We ran r²SCAN on SrZnC₂O₆ (R-3) and found that its unit cell volume (hexagonal axes, Z = 3) is 348.1 Å³.
We ran SevenNet-l3i5 (machine-learned potential) on BaRuPb₂O₆ (R-3) and found that its unit cell volume (hexagonal axes) is 502.7 Å³ and its number of formula units Z is 3.
We ran r²SCAN on dyscrasite (Ag₃Sb) (Pmm2) and found that its volume of the unit cell (4 atoms) is 78.84 Å³.
We ran DFT-LDA on Hf₂MoPb (P4/mmm) and found that its unit cell volume (4 atoms) is 77.44 Å³.
When CsScTe₂ (R3m) is calculated with r²SCAN, the cell volume V (hexagonal axes) is 437.1 Å³ and the number of atoms in the cell is 12.
We ran r2SCAN+rVV10 on Heusler TaCo₂Al and found that its unit cell volume (16 atoms) is 206.4 Å³.
When SnGe₂C₂ (Imm2) is calculated with GGA-PBEsol, the cell volume (Z = 4) is 318.1 Å³.
We ran r²SCAN on IrCu (Fddd) and found that its volume of the conventional unit cell (16 atoms) is 207.7 Å³.
We ran GGA-PBEsol on CsCa₈Ga₉Ta₂Si₆TeO₄₂ (C2) and found that its unit cell volume (Z = 2) is 1735 Å³.
We ran DFT-LDA on CoSn₂ (I4/mcm) and found that its conventional cell volume (Z = 4) is 206.4 Å³.
When Cs₃TaSe₄ (I-42m) is calculated with HSE, the unit cell volume is 821.3 Å³, the number of atoms in the cell is 16 and the volume per atom is 51.33 Å³.
When In₂Al₃GaP₆ (P1) is calculated with SCAN+rVV10, the unit cell volume is 261.3 Å³ and the number of atoms in the cell is 12.
When PtGaSn (F-43m) is calculated with r2SCAN+rVV10, the volume of the unit cell (12 atoms) is 237.0 Å³ and the volume per atom is 19.75 Å³.
We ran r²SCAN on SrHg₂Ge₂ (I4/mmm) and found that its volume of the conventional unit cell (Z = 2) is 247.4 Å³.
When MoNi (P4/mmm) is calculated with GGA-PBEsol, the volume of the conventional unit cell (Z = 1) is 25.47 Å³.
We ran r²SCAN on Cu₃VSe₄ (Imm2) and found that its unit-cell volume is 668.5 Å³, its number of formula units Z is 4 and its volume per atom is 20.89 Å³.